First-principles data

hybrid DFT (HSE06) gives Li2Ti12O25 [P1] an electronic permittivity of 4.39, a lowest optical vibration at Γ of -44 cm⁻¹ and a highest vibration at Γ, with the longitudinal shift of 1022 cm⁻¹.